Computed values

HSE06+D3 predicts that tetragonal VPO5 (oxovanadium(V) phosphate) [P4/nmm, no. 129] has a calculated band gap of 3.10 eV.